Formula & Symmetry & Method & Mean sound velocity (Debye average) [km s⁻¹] & max. P-wave velocity V$_{P}$ over all directions [km s⁻¹] & Slowest speed of sound in any crystal direction [km s⁻¹] & Polycrystalline specific acoustic impedance ρv_L [MRayl] & Cahill's glass limit of the phonon thermal conductivity at 300 K [W/(m·K)] \\
\hline
Ba$_{3}$Al$_{3}$N$_{5}$ & P-1, no. 2 & DFT-r2SCAN & 3.30 & 6.30 & 1.96 & 29.4 & 0.89 \\
MgZn$_{4}$S$_{5}$ & I-4, no. 82 & r²SCAN+rVV10 & 3.20 & 6.04 & 2.22 & 20.9 & 0.78 \\